Computed values

crystal & space group & system & theory & result & lab value \\
\hline
Ra$_{5}$SbSe$_{4}$ & C2/m, No. 12 & - & r²SCAN & formation energy -1.94 eV per atom & - \\
NaYZrS$_{4}$ & P2/m, No. 10 & - & HSE & theoretical least direct gap 2.01 eV & - \\
KMo$_{4}$S$_{8}$ & P$\bar{1}$, No. 2 & - & r²SCAN+rVV10 & formation energy -0.97 eV per atom & - \\
IrF$_{3}$ & R$\bar{3}$c, No. 167 & - & GGA-PBEsol & hole mass (harmonic mean over directions) 2.123 m_e; shear modulus (Hill average) 29.20 GPa; Young's modulus (Hill average) 76.09 GPa; elastic constant C11 95.91 GPa; elastic constant C12 33.38 GPa & - \\
Ba$_{4}$As$_{2}$O & I4mm, No. 107 & - & HSE & theoretical least direct gap 1.23 eV & - \\
ThSiO$_{4}$ & I4$_{1}$/a, No. 88 & - & r²SCAN & density 7.45 g/cm³; energy above competing phases 44 meV/atom; cohesive energy 7.24 eV/atom & ThSiO4 (thorite, I41/amd): density 6.669 g/cm³ (298 K) \\
Li$_{2}$CuAl$_{3}$ & P6$_{3}$/mmc, No. 194 & - & r²SCAN & formation energy -0.16 eV per atom & - \\
AuCd & P63/mmc & - & r²SCAN & density 13.61 g/cm³; energy above competing phases 94 meV/atom; cohesive energy 2.37 eV/atom; states at Fermi level 0.35 per eV per atom & AuCd (trigonal, P31m): density 14.02 g/cm³ (298 K, X-ray density, X-ray diffraction) \\
SbAsF8 & P21/m & - & r²SCAN+D4 & density 4.02 g/cm³ & - \\
Fe$_{2}$Si$_{2}$O$_{5}$(OH)$_{4}$ & P1, No. 1 & - & r²SCAN+U+rVV10 & density 3.06 g/cm³; energy above competing phases 35 meV/atom & - \\
V$_{3}$Mn$_{3}$BeGe$_{2}$ & P$\bar{6}$2m, No. 189 & - & r²SCAN & density 6.50 g/cm³; cohesive energy 4.19 eV/atom; states at Fermi level 0.52 per eV per atom & - \\
WMoCGe & P3m1, No. 156 & - & r²SCAN & phonon-limited resistivity at 300 K 24.0 μΩ cm & - \\
HfS$_{2}$ & Fd$\bar{3}$m, No. 227 & - & GGA-PBEsol & volume 22.0 Å³ per atom & - \\
cubic ZnO$_{2}$ & - & - & r²SCAN & volume 9.6 Å³ per atom & - \\
Ca$_{2}$ScSbO$_{6}$ & R3, No. 146 & - & HSE & theoretical least direct gap 5.97 eV; density 4.61 g/cm³ & - \\
ZnCdC$_{2}$O$_{6}$ & R$\bar{3}$, No. 148 & - & GGA-PBEsol & static dielectric constant 9.8 & - \\
Li$_{6}$BN$_{2}$H$_{3}$ & I4/mmm, No. 139 & - & r²SCAN & bulk modulus 42 GPa & - \\
TiP-type ZrAs & - & (0001)-plane biaxial strain: +1.2% & r²SCAN & density of states within about 0.2 eV of the Fermi level 0.340 states/eV per atom; energy relative to the unstrained cell 3.481 meV/atom; mean in-plane stress, positive in tension 2.214 GPa & - \\
rock salt NbC & - & - & GGA-PBEsol & density of states within about 0.2 eV of the Fermi level 0.361 states/eV per atom; mean Fermi velocity 8.164 10⁵ m/s; Drude plasma energy (mean over directions) 7.580 eV; resistivity times mean free path, ρλ (mean over directions) 7.063 10⁻¹⁶ Ω m² & - \\
Cs2Ag3Cl & P-3m1 & - & vdW-DF-cx & formation energy -0.66 eV per atom & - \\
WMoSe4 & Pm & sheet, 2 layers & PBE+D3(BJ) & cleavage energy 0.58 J/m² & - \\
Zn2STe & P-4m2 & - & GGA-PBEsol & elastic Debye temperature 269.8 K & - \\
Sc$_{4}$(SO$_{3}$)(SO$_{4}$)$_{5}$ & P1, No. 1 & gap: HSE06, wavelength: 589, thickness: 500 & an independent-particle absorption spectrum (r²SCAN, shifted to HSE06's gap) & theoretical height of the onset of absorption above the band gap 0.01 eV; refractive index at 589 nm 1.63; birefringence at 589 nm 0.043 & - \\
NaN$_{3}$ & R$\bar{3}$m, No. 166 & at p = 5 GPa & DFT-LDA & theoretical band gap 3.51 eV & - \\